Simulation summary

With r2SCAN+rVV10, we obtain for FeZnBi2Te5 (P-1) a theoretical density of 6.85 g cm⁻³, a formation energy with respect to competing phases of 35 meV/atom and a cohesive energy of 2.95 eV/atom.
Calculations on KCaN3H6 (P21/c) with r2SCAN yield a high-frequency dielectric constant of 2.72, an ε0 − ε∞ of 6.29, a refraction index of 1.65, a n_max − n_min of 0.113, a sub-bandgap reflectance of 0.060 and an electronic polarizability αe of 10.5 Å³ per formula unit.
With EAM (force field), we obtain for W2TaTi (Pmmm) a lowest q = 0 optical phonon frequency ν_opt (minus sign if imaginary) of 96.70 cm^-1.
Calculations on B3 MgS (temperature: 300, mass of: S, mass: 27.9) with Boltzmann equation in r2SCAN, with S's mass set to 27.9 yield a κl,avg (300 K, BTE, r2SCAN, mass of one element modified) of 43.47 W/m-K, a lattice thermal conductivity along the most conductive direction at 300 K (BTE, r2SCAN, atomic mass of one element changed) of 43.47 W/m-K, a minimum over directions of the lattice thermal conductivity κl at 300 K from r2SCAN Boltzmann transport with mass substitution on one element of 43.47 W/m-K, a ratio of κph along the most conductive direction to that along the least conductive at 300 K with one element assigned a different mass (Boltzmann transport, r²SCAN meta-GGA) of 1.00, a direction-averaged κL at 300 K without isotope scattering (r2SCAN phonon BTE, modified atomic mass for one element) of 46.52 W/m-K and a mean relative phonon linewidth at 300 K (BTE, r2SCAN, one element's mass changed) of 0.60 %.
Calculations on Mo3V4Ti4 (C2/m) with r2SCAN yield an average net Bader charge per Ti atom of 0.85 e, an average net Bader charge per V atom of 0.06 e and an average net Bader charge per Mo atom of -1.21 e.
Calculations on ZrSe3(130) surface (Cmcm) (top layer Se, then Se (out of ZrSe), Zr (out of ZrSe), Se and Se) with r2SCAN+rVV10 yield a surface formation energy of 0.37 J m-2.
With LDA, we obtain for ordered Mg0.5Cd0.5O (R3m) an average electron effective mass of 0.19 m_e.
When unstrained TaSe2 (2H, P63/mmc) is measured, the band gap is 0 eV (a metal, no gap). With HSE06+D3(BJ), we obtain for 4H(b)-TaSe2 (under uniaxial strain of -2.4% in the [11-20] direction) a calculated electronic band gap of 0.00 eV.